| compound | space group | case | functional | remark | result | observed |
|---|---|---|---|---|---|---|
| BaZnCl4 | Pnna | - | AMSET without the carriers' screening of phonons (r²SCAN's bands fitted to HSE06's, with spin-orbit coupling) | - | ratio of POP to total scattering rate for holes in the pristine crystal at T = 600 K 99 %; AMSET peak σS² along the most favorable axis divided by σS² along the least favorable axis at equal p-type doping and 600 K 3.2; p-type PF_max (AMSET, best axis, 600 K) 0.5 μW/(cm K²); hole conductivity σp from AMSET (10¹⁹ holes/cm³, 600 K) 0.00 S/cm; AMSET-calculated mobility at 600 K for a hole concentration of 10¹⁹ cm⁻³ 0.0 cm2/V·s | - |
| Na3GeTe3 | P2_1/c | - | r²SCAN+rVV10 | - | ΔE_hull 11 meV/atom; cohesive energy 2.92 eV/atom; crystal density 4.00 g/cm3; E_form (SOC) -0.773 eV/atom | Na3GeTe3 (monoclinic): density 3.91 g/cm³ (X-ray density) |
| SiN2 | Pa-3 | - | HSE | - | calculated bandgap 6.73 eV | - |
| LiSbSe2 | R-3m | - | r²SCAN | - | mean atomic volume 23.2 Å3/atom | - |
| SnGe4O9 | C2 | - | r²SCAN | - | averaged Sn self-IFC 96 N/m; averaged Ge self-IFC 528 N/m; averaged O self-IFC 279 N/m | - |
| V2MoCr | Cmmm | - | vdW-DF2 | - | near-Fermi-level density of states (DOS, window half-width ≈ 0.4 eV) 1.022 states/eV per atom | - |
| Sc3Pt4Ga4 | Immm | - | r²SCAN | - | CIELAB lightness L* 78; CIELAB a* -1; b* (CIELAB color) 1; metric chroma C*ab 2 | - |
| TiTaMo6 | Amm2 | - | HSE | - | lowest zone-center optical phonon frequency (negative if imaginary) 162.3 cm^-1 | - |
| Rb2PtRh2S4 | Fmmm | - | r²SCAN | - | Rh-site μ_spin magnitude (incl. SOC) 0.66 μ_B | - |
| Ba2NdMoO6 | P-1 | - | r²SCAN+U | - | closest Mo–O contact distance 1.91 Å; closest Nd–O contact distance 2.33 Å; closest Ba–O contact distance 2.75 Å | - |
| Ag3TaSe4 | P-43m | - | r²SCAN+rVV10 and r²SCAN | - | wavenumber ν̃ of the most intense IR line 250 cm^-1; integrated intensity of the strongest infrared absorption band 186 km/mol; IR intensity summed over all modes 215 km/mol; frequency of the highest polar LO mode 255 cm^-1 | - |
| wurtzite-kesterite Ag2ZnSiS4 | - | Fe-for-Zn substitution (FeZn), in the growth that favours it most | r²SCAN with HSE06 band edges | - | defect formation energy at mid-gap 0.02 eV | - |
| C19H13BrO | P-1 | - | r²SCAN+rVV10 | - | absolute value of eQV_zz/h at the bromine nucleus 546 MHz; highest Br NQR frequency 274 MHz | - |
| PdO2 | P63mc | at 300 K | r²SCAN+rVV10 | - | κL 200 W m-1 K-1; isotope-pure lattice thermal conductivity (LTC) 250 W m-1 K-1; lattice thermal conductivity κL for 100 nm grains 69 W m-1 K-1; lattice thermal diffusivity αL 77 mm²/s; volumetric specific heat at constant volume 2.59 MJ/(m³ K); anharmonic phonon line width in % of frequency (heat-capacity-weighted average) 0.19 | - |
| BaCu2Sb3 | I4/mmm | - | r²SCAN+rVV10 | - | 5p orbital population per Sb atom (occupied states) 3.8; DOS-weighted average of E − EF over occupied Sb 5p states -3.24 eV | - |
| SrGaAs | Pnma | holes | r²SCAN with spin–orbit coupling | The undoped crystal's own electrons and holes change the coefficient by 10 μV/K or more up to 10²⁰ per cm³ at 300 K, up to 10²⁰ at 600 K and up to 10²⁰ at 900 K, and the second set's often at heavier doping and lower temperature too. Those values hang on the overlap, and on giving electrons and holes the same relaxation time. r2SCAN can close a real gap. HSE06 gives these bands no gap | maximum PF/τ at room temperature 8.4 ×10¹⁰ W/(m K² s); maximum PF/τ at 600 K 18 ×10¹⁰ W/(m K² s); maximum PF/τ at 900 K 20 ×10¹⁰ W/(m K² s) | - |
| Rh7Ge | Fm-3m | - | r²SCAN | - | G-modulus 131 GPa; Young's modulus (Y) 338 GPa; Poisson's ratio 0.29; crystal density 12 g/cm3; bulk modulus −V(∂P/∂V) 263 GPa; A^U 0.44 | - |
| ordered Sn0.5Ge0.5Se | Pm | -0.75% uniaxial strain along [010] | r²SCAN+rVV10 | - | maximum first-shell Se–neighbour separation r_max 2.789 Å; avg. transverse strain εT 0.381 % | - |
| KGaGeS4 | I-4 | - | vdW-DF2 | - | bulk modulus K 23 GPa | - |
| SrIrPdGa2 | P4/nmm | - | r²SCAN | - | mean atomic volume 19.4 Å3/atom | - |
| InGaZnO glass (atomic ratio In:Ga:Zn:O = 14.3:14.3:14.3:57.1) | - | As-for-In substitution (AsIn) | HSE | this method missed its lab check; a learned potential made the glass | site-to-site standard deviation of the vertical transition level (+1 → +2) relative to the valence band maximum 0.40 eV; site-to-site standard deviation of the vertical transition level (0 → +1) relative to the valence band maximum 0.19 eV | - |
| AgGaGe2Se6 | Cc | - | r²SCAN+rVV10 | - | first-order pressure coefficient of the electronic gap -25.4 meV/GPa; calculated dE_g/d ln V 0.72 eV; calculated aV (lowest direct gap) 0.71 eV; bulk modulus −V(∂P/∂V) 28.3 GPa | - |
| ZrMnFe | Amm2 | - | GGA-PBEsol | - | formation energy from the elements -0.23 eV/atom | - |
| CuMg2GaSe4 | I-42m | Cu monovacancy (VCu) | r²SCAN with HSE06 band edges | - | (−1/0) level relative to the valence band maximum 0.14 eV; (−1/0) level's depth below the conduction band minimum 2.07 eV | - |